Calculated properties

Calculations on rhombohedral MnSnF6 (space group R-3, No. 148) with r2SCAN + spin-orbit coupling yield a MAE per unit volume of 0.013 MJ/m³ and a magnetocrystalline anisotropy energy of 0.0095 meV per magnetic atom. Calculations on monoclinic Cs4Pd2TeSe3 (space group Pm, No. 6) with PBEsol yield an atomic volume of 32.7 Å^3/atom.